Formula & Symmetry & Functional & Result \\
\hline
In7AlP8 (indium aluminum phosphide) & F-43m, cubic & r2SCAN+rVV10 & unit cell volume 1587 Å³; number of atoms in the cell 64 \\
B2CNi2Y & I4/mmm, tetragonal & PBE & cell volume (12 atoms) 130.8 Å³; volume per atom 10.90 Å³ \\
Y-Cu-Ga compound Y3Cu2Ga3 & Cmcm, orthorhombic & r²SCAN & volume of the unit cell (Z = 4) 641.6 Å³; volume per atom 20.05 Å³ \\
GeSi2C2Sn & P3m1 & PBEsol & conventional cell volume (6 atoms) 92.77 Å³ \\
Mg-Rh compound Mg6Rh & Cmcm, orthorhombic & r²SCAN & unit-cell volume 568.4 Å³; number of formula units Z 4; volume per atom 20.30 Å³ \\
Sc-W-Zn compound Sc3WZn2 & P4/mmm, tetragonal & r2SCAN+D3(BJ)-ATM & volume of the unit cell (6 atoms) 109.6 Å³ \\
Ba-Cd-Pb compound BaCdPb & P6_3/mmc, hexagonal & PBEsol & cell volume (6 atoms) 201.2 Å³ \\
NaCdInS3 (sodium cadmium indium sulfide) & Cm, monoclinic & PBEsol & unit-cell volume (12 atoms) 312.5 Å³; volume per atom 26.04 Å³ \\
ScNbAs (scandium niobium arsenide) & P4/nmm, tetragonal & r²SCAN & volume of the unit cell (6 atoms) 110.8 Å³ \\
CaLaPTe & R3m & HSE06 & conventional cell volume (hexagonal axes) 359.3 Å³; number of formula units Z 3 \\
Nb-Cu-Ag compound NbCu2Ag & P4/mmm, tetragonal & PET-OMAD-S (machine-learned potential) & unit cell volume 57.22 Å³; number of atoms in the cell 4; volume per atom 14.30 Å³ \\
Ba2Cu2ThS5 & C2/m & r²SCAN & unit cell volume (20 atoms) 480.6 Å³; volume per atom 24.03 Å³ \\
Nb-Ru-Al compound Nb2Ru3Al & Cmmm, orthorhombic & OFR2 & unit cell volume (12 atoms) 177.3 Å³ \\
Nb5Cu & Cmmm & r²SCAN & unit cell volume (12 atoms) 204.2 Å³ \\
K3Ag3As2 (potassium silver arsenide) & I-43m, cubic & r²SCAN & conventional cell volume (Z = 4) 878.4 Å³ \\
CNTiZr & P4/mmm, tetragonal & revTPSS & unit-cell volume 45.29 Å³; number of formula units Z 1 \\
RaBa3N2F2 & Cm & r²SCAN & volume of the unit cell (Z = 2) 376.3 Å³ \\
C2Si2TaTi3 & Pmm2, orthorhombic & HISS & unit-cell volume 108.9 Å³; number of atoms in the cell 8 \\
CaIn2S4 (calcium indium sulfide) & Cmcm, orthorhombic & r²SCAN & cell volume (28 atoms) 608.4 Å³ \\
Co-Al compound Co3Al & P-6m2, hexagonal & MACE-MPA-0 (machine-learned potential) & cell volume 46.76 Å³; number of formula units Z 1; volume per atom 11.69 Å³ \\
PtS2 (platinum sulfide) & C2/m, monoclinic & r2SCAN+D4 & unit cell volume 114.1 Å³; number of formula units Z 2 \\
BEuO3 & P2_1/m, monoclinic & r²SCAN & volume of the conventional unit cell 117.5 Å³; number of formula units Z 2 \\
Mg-Ag-Zn compound MgAg2Zn & P4/mmm, tetragonal & LDA & unit cell volume (4 atoms) 62.63 Å³ \\
PbBeZn2Se4 & P3m1 & PBEsol & unit cell volume (Z = 1) 190.8 Å³ \\